First-principles data

We ran PET-MAD-S 1.6 (machine-learned potential) on AlB2GaP4 (Amm2) (-3% biaxial strain in the (001) plane, other dimensions held) and found that its lowest optical phonon at the zone centre (negative if imaginary) is 114.5 cm⁻¹.